| Compound | Symmetry | System | Functional | Remark | Result |
|---|---|---|---|---|---|
| TaPd4Zn5 | P4/mmm | - | r2SCAN meta-GGA | - | volume-normalized absorption cross section of a small nanosphere in water (400–700 nm) 22 μm²/μm³; volume-normalized absorption cross section of a small nanosphere in water (700–1350 nm) 4.2 μm²/μm³ |
| Mg3AsN | #167 | - | r2SCAN meta-GGA | - | density 3.61 g cm⁻³ |
| lithium scandium ruthenium iodide (LiSc6RuI12) | #148 | (11-20) facet | r2SCAN+rVV10 | - | surface energy σ 0.21 J/m2 |
| lanthanum palladium gallium boride (La2Pd6GaB) | #59 | - | r2SCAN meta-GGA | - | zz component of the La electric-field-gradient tensor in its principal axis system -1.37 ×10²¹ V/m²; EFG asymmetry parameter η at the La site 0.58; absolute value of the nuclear quadrupole coupling constant of lanthanum 6.81 MHz; La NQR frequency ν_NQR (highest line) 1.41 MHz; zz component of the Ga electric-field-gradient tensor in its principal axis system -8.93 ×10²¹ V/m²; EFG asymmetry parameter η at the Ga site 0.08 |
| barium palladium tin antimonide (Ba2Pd4SnSb3) | #115 | - | r2SCAN meta-GGA | - | density of states at the Fermi level with spin-orbit coupling 0.50 per eV per atom |
| YSc2Ga6 | P6/mmm | - | r2SCAN meta-GGA | - | per-atom electron population of the occupied Y(4d) states 2.3; mean energy of the filled yttrium 4d states measured from the Fermi level -2.56 eV; per-atom electron population of the occupied Sc(3d) states 1.9; mean energy of the filled scandium 3d states measured from the Fermi level -1.79 eV; per-atom electron population of the occupied Ga(4s) states 1.0; mean energy of the filled gallium 4s states measured from the Fermi level -7.54 eV |
| Mn3Ni2Pt3 | Immm | - | r2SCAN meta-GGA | - | elastic stiffness C11 264 GPa; elastic stiffness C12 152 GPa; elastic stiffness C13 155 GPa; elastic stiffness C22 270 GPa; elastic stiffness C23 140 GPa; elastic stiffness C33 253 GPa |
| intermetallic Zr2VMo2Ir | #63 | - | r2SCAN meta-GGA | - | mean bond length at the Mo site for 6-fold coordination 2.638 Å |
| titanium platinum antimonide (Ti6PtSb) | #200 | - | r2SCAN meta-GGA | - | elastic stiffness C11 254 GPa; elastic stiffness C12 86.7 GPa; elastic stiffness C44 66.9 GPa |
| orthorhombic Ga(001)/trigonal Ge2Sb2Te5(0001) interface | - | - | r2SCAN+rVV10 | this method failed a lab check: work of separation | ideal work of separation 0.63 J/m2 |
| vanadium molybdenum oxide (V2MoO8) | #12 | positive charge carriers (holes) | r2SCAN with spin–orbit coupling | The undoped crystal's own electrons and holes change the coefficient by 10 μV/K or more up to 10²⁰ per cm³ at 300 K, up to 10²¹ at 600 K and up to 10²¹ at 900 K, and the second set's often at heavier doping and lower temperature too. Those values, of which some even have their sign reversed, hang on the gap, and on giving electrons and holes the same relaxation time. r2SCAN usually makes a gap too narrow | peak relaxation-time-normalized power factor at room temperature 17 ×10¹⁰ W/(m K² s); peak relaxation-time-normalized power factor at 600 K 35 ×10¹⁰ W/(m K² s); peak relaxation-time-normalized power factor at 900 K 34 ×10¹⁰ W/(m K² s) |
| ZrTiRh | P4/nmm | - | r2SCAN meta-GGA | - | optical reflectivity R at 450 nm 51 %; optical reflectivity R at 550 nm 62 %; optical reflectivity R at 633 nm 63 %; optical reflectivity R at 650 nm 62 % |
| BaCuBi | P-6m2 | - | GGA-PBEsol | - | near-Fermi-level density of states (DOS, window half-width ≈ 0.2 eV) 0.318 states/eV per atom; ⟨vF⟩ 2.120 10⁵ m/s; modulus of rigidity (Hill average) 25.99 GPa; E_VRH 65.20 GPa; C11 91.77 GPa; C12 38.57 GPa |
| intermetallic LaY2Mg | #71 | - | r2SCAN meta-GGA | - | electron population outside the atomic regions per formula unit 0.07 |
| nickel indium telluride (Ni2InTe) | #57 | - | r2SCAN meta-GGA | - | average QTAIM atomic volume of Ni 13.5 Å³; average QTAIM atomic volume of In 19.5 Å³; average QTAIM atomic volume of Te 23.3 Å³ |
| ZrPdCuAl | F-43m | - | r2SCAN meta-GGA | - | average QTAIM atomic volume of Zr 13.4 Å³; average QTAIM atomic volume of Pd 22.5 Å³; average QTAIM atomic volume of Cu 16.3 Å³; average QTAIM atomic volume of Al 11.0 Å³ |